CoPd2Se4 (space group C2/m) by r2SCAN => ΔHf -0.27 eV per atom
P63/mmc YSF(0001) on Cmcm DyCl3(001) by r²SCAN+rVV10 => work of interfacial separation 0.62 J m-2, smallest cross-interface atomic separation 2.17 angstrom, interfacial dipole energy -0.30 eV
Sc2Tl2SSe3 (space group P3m1) by r2SCAN => ΔHf -1.50 eV per atom
LaCo2Zn (space group R-3m) by r2SCAN => magnetic moment per atom 0.00 μ_B/atom